Simulation summary

LaFeCoB$_2$ (I$\bar{4}$m2) by r²SCAN (remark: metallic, and in good metals electrons carry most of the heat) => K/μ 1.83, longitudinal wave velocity 5.97 km/s, transverse sound velocity 3.36 km/s, average elastic wave velocity v$_m$ 3.73 km/s, T$_D$ 468 K, minimum phonon thermal conductivity 1.3 W/(m K)
AgV$_2$F$_{12}$ (P$\bar{1}$) by r2SCAN+rVV10 => K/μ 2.16, longitudinal wave velocity 3.07 km/s, transverse sound velocity 1.65 km/s, average elastic wave velocity v$_m$ 1.84 km/s, T$_D$ 234 K, minimum phonon thermal conductivity 0.65 W/(m K)
TmCrO$_4$ (I4$_1$22) by r2SCAN+U => K/μ 2.68, longitudinal wave velocity 6.01 km/s, transverse sound velocity 3.00 km/s, average elastic wave velocity v$_m$ 3.36 km/s, T$_D$ 430 K, minimum phonon thermal conductivity 1.2 W/(m K)
Ho$_4$RhIn (F$\bar{4}$3m) by r²SCAN (remark: metallic, and in good metals electrons carry most of the heat) => K/μ 1.96, longitudinal wave velocity 3.49 km/s, transverse sound velocity 1.92 km/s, average elastic wave velocity v$_m$ 2.14 km/s, T$_D$ 216 K, minimum phonon thermal conductivity 0.47 W/(m K)
Mg$_{14}$TiCu (P$\bar{6}$m2) by r²SCAN (remark: metallic, and in good metals electrons carry most of the heat) => K/μ 1.78, longitudinal wave velocity 5.94 km/s, transverse sound velocity 3.37 km/s, average elastic wave velocity v$_m$ 3.74 km/s, T$_D$ 403 K, minimum phonon thermal conductivity 0.92 W/(m K)
Sm$_2$Co$_5$Ga$_2$ (R$\bar{3}$m) by r²SCAN (remark: metallic, and in good metals electrons carry most of the heat) => K/μ 2.29, longitudinal wave velocity 4.56 km/s, transverse sound velocity 2.39 km/s, average elastic wave velocity v$_m$ 2.68 km/s, T$_D$ 321 K, minimum phonon thermal conductivity 0.84 W/(m K)
K7LiSi8 (Pa-3) by r²SCAN => K/μ 1.91, longitudinal wave velocity 4.36 km/s, transverse sound velocity 2.42 km/s, average elastic wave velocity v$_m$ 2.70 km/s, T$_D$ 257 K, minimum phonon thermal conductivity 0.52 W/(m K)
YSbTe (Pnma) by r2SCAN+rVV10 => K/μ 1.57, longitudinal wave velocity 4.24 km/s, transverse sound velocity 2.49 km/s, average elastic wave velocity v$_m$ 2.76 km/s, T$_D$ 270 K, minimum phonon thermal conductivity 0.55 W/(m K)
olivine-type MgMnGeO$_4$ by r2SCAN+U => K/μ 2.17, longitudinal wave velocity 6.68 km/s, transverse sound velocity 3.57 km/s, average elastic wave velocity v$_m$ 3.99 km/s, T$_D$ 524 K, minimum phonon thermal conductivity 1.5 W/(m K) [experiment: longitudinal speed of sound = 6.65 km/s (olivine structure, polycrystal, bulk density 4.35 g/cm3), transverse speed of sound = 3.62 km/s (olivine structure, polycrystal, bulk density 4.35 g/cm3)]
FePd$_5$Se (P4/mmm) by r²SCAN (remark: metallic, and in good metals electrons carry most of the heat) => K/μ 3.02, longitudinal wave velocity 4.65 km/s, transverse sound velocity 2.23 km/s, average elastic wave velocity v$_m$ 2.50 km/s, T$_D$ 298 K, minimum phonon thermal conductivity 0.81 W/(m K)
SrCaNiZn (R3m) by r2SCAN+rVV10 (remark: metallic, and in good metals electrons carry most of the heat) => K/μ 2.51, longitudinal wave velocity 3.50 km/s, transverse sound velocity 1.79 km/s, average elastic wave velocity v$_m$ 2.00 km/s, T$_D$ 195 K, minimum phonon thermal conductivity 0.42 W/(m K)
Fe$_3$Co$_4$Rh (P4/mmm) by r²SCAN (remark: metallic, and in good metals electrons carry most of the heat) => K/μ 2.12, longitudinal wave velocity 6.06 km/s, transverse sound velocity 3.26 km/s, average elastic wave velocity v$_m$ 3.64 km/s, T$_D$ 477 K, minimum phonon thermal conductivity 1.4 W/(m K)
CsSmS$_2$ (P6$_3$/mmc) by r2SCAN+rVV10 => K/μ 1.72, longitudinal wave velocity 4.09 km/s, transverse sound velocity 2.34 km/s, average elastic wave velocity v$_m$ 2.60 km/s, T$_D$ 250 K, minimum phonon thermal conductivity 0.51 W/(m K)
LaPdGa$_3$ (I4mm) by r²SCAN (remark: metallic, and in good metals electrons carry most of the heat) => K/μ 2.28, longitudinal wave velocity 4.35 km/s, transverse sound velocity 2.29 km/s, average elastic wave velocity v$_m$ 2.56 km/s, T$_D$ 281 K, minimum phonon thermal conductivity 0.67 W/(m K)
Ta$_3$Rh$_2$Ir (P4/mmm) by r²SCAN (remark: metallic, and in good metals electrons carry most of the heat) => K/μ 2.79, longitudinal wave velocity 4.89 km/s, transverse sound velocity 2.41 km/s, average elastic wave velocity v$_m$ 2.70 km/s, T$_D$ 322 K, minimum phonon thermal conductivity 0.86 W/(m K)
Sc2SbS (Pnma) by r²SCAN (remark: metallic, and in good metals electrons carry most of the heat) => K/μ 1.58, longitudinal wave velocity 5.77 km/s, transverse sound velocity 3.38 km/s, average elastic wave velocity v$_m$ 3.75 km/s, T$_D$ 398 K, minimum phonon thermal conductivity 0.89 W/(m K)
Ni$_3$TiTe$_4$ (P$\bar{4}$3m) by r²SCAN (remark: metallic, and in good metals electrons carry most of the heat) => K/μ 2.46, longitudinal wave velocity 3.14 km/s, transverse sound velocity 1.61 km/s, average elastic wave velocity v$_m$ 1.80 km/s, T$_D$ 188 K, minimum phonon thermal conductivity 0.43 W/(m K)
Ga6Cr4Se15 (Cm) by r²SCAN => K/μ 1.81, longitudinal wave velocity 3.96 km/s, transverse sound velocity 2.23 km/s, average elastic wave velocity v$_m$ 2.48 km/s, T$_D$ 258 K, minimum phonon thermal conductivity 0.57 W/(m K)
Cr$_3$N (C222$_1$) by r²SCAN (remark: metallic, and in good metals electrons carry most of the heat) => K/μ 1.24, longitudinal wave velocity 6.48 km/s, transverse sound velocity 4.04 km/s, average elastic wave velocity v$_m$ 4.45 km/s, T$_D$ 587 K, minimum phonon thermal conductivity 1.6 W/(m K)
Sr$_2$Ru$_3$O$_{10}$ (P$\bar{1}$) by r²SCAN => K/μ 2.62, longitudinal wave velocity 4.63 km/s, transverse sound velocity 2.33 km/s, average elastic wave velocity v$_m$ 2.61 km/s, T$_D$ 329 K, minimum phonon thermal conductivity 0.92 W/(m K)
BaFeN$_2$ (Cmce) by r²SCAN => K/μ 3.55, longitudinal wave velocity 4.57 km/s, transverse sound velocity 2.07 km/s, average elastic wave velocity v$_m$ 2.33 km/s, T$_D$ 277 K, minimum phonon thermal conductivity 0.77 W/(m K)
CaY$_3$Ag$_4$ (P4/mmm) by r²SCAN (remark: metallic, and in good metals electrons carry most of the heat) => K/μ 2.37, longitudinal wave velocity 3.94 km/s, transverse sound velocity 2.04 km/s, average elastic wave velocity v$_m$ 2.29 km/s, T$_D$ 236 K, minimum phonon thermal conductivity 0.54 W/(m K)
MnCr$_2$IrO$_8$ (Cmmm) by r2SCAN+U (remark: metallic, and in good metals electrons carry most of the heat) => K/μ 2.15, longitudinal wave velocity 7.53 km/s, transverse sound velocity 4.03 km/s, average elastic wave velocity v$_m$ 4.51 km/s, T$_D$ 626 K, minimum phonon thermal conductivity 1.9 W/(m K)
HfTaCo (Fmmm) by r²SCAN (remark: metallic, and in good metals electrons carry most of the heat) => K/μ 3.68, longitudinal wave velocity 4.22 km/s, transverse sound velocity 1.89 km/s, average elastic wave velocity v$_m$ 2.13 km/s, T$_D$ 250 K, minimum phonon thermal conductivity 0.69 W/(m K)
Sr2CrO4Cl (Pbcm) by r2SCAN+U => K/μ 1.60, longitudinal wave velocity 5.04 km/s, transverse sound velocity 2.94 km/s, average elastic wave velocity v$_m$ 3.27 km/s, T$_D$ 375 K, minimum phonon thermal conductivity 0.91 W/(m K)
NaGdFeH$_6$ (F$\bar{4}$3m) by r²SCAN => K/μ 1.44, longitudinal wave velocity 5.28 km/s, transverse sound velocity 3.17 km/s, average elastic wave velocity v$_m$ 3.51 km/s, T$_D$ 504 K, minimum phonon thermal conductivity 1.5 W/(m K)
Cu(BF$_4$)F (P4/n) by r²SCAN => K/μ 3.13, longitudinal wave velocity 4.35 km/s, transverse sound velocity 2.06 km/s, average elastic wave velocity v$_m$ 2.32 km/s, T$_D$ 313 K, minimum phonon thermal conductivity 0.97 W/(m K)
Fe$_2$Ti$_3$V(PO$_4$)$_6$ (P1) by r2SCAN+U => K/μ 2.62, longitudinal wave velocity 8.01 km/s, transverse sound velocity 4.03 km/s, average elastic wave velocity v$_m$ 4.52 km/s, T$_D$ 583 K, minimum phonon thermal conductivity 1.7 W/(m K)
CuTi(PO$_4$)$_2$ (P2$_1$/m) by r²SCAN => K/μ 1.07, longitudinal wave velocity 5.00 km/s, transverse sound velocity 3.23 km/s, average elastic wave velocity v$_m$ 3.54 km/s, T$_D$ 464 K, minimum phonon thermal conductivity 1.2 W/(m K)
Cu$_3$TiTe$_2$Se$_2$ (Cmm2) by r²SCAN (remark: metallic, and in good metals electrons carry most of the heat) => K/μ 1.91, longitudinal wave velocity 3.09 km/s, transverse sound velocity 1.71 km/s, average elastic wave velocity v$_m$ 1.91 km/s, T$_D$ 197 K, minimum phonon thermal conductivity 0.44 W/(m K)
MgGaAlO$_4$ (Imma) by r²SCAN => K/μ 1.77, longitudinal wave velocity 8.86 km/s, transverse sound velocity 5.03 km/s, average elastic wave velocity v$_m$ 5.59 km/s, T$_D$ 782 K, minimum phonon thermal conductivity 2.3 W/(m K)
Sc$_2$Zn$_2$In (Cmmm) by r²SCAN (remark: metallic, and in good metals electrons carry most of the heat) => K/μ 1.69, longitudinal wave velocity 4.97 km/s, transverse sound velocity 2.86 km/s, average elastic wave velocity v$_m$ 3.18 km/s, T$_D$ 353 K, minimum phonon thermal conductivity 0.83 W/(m K)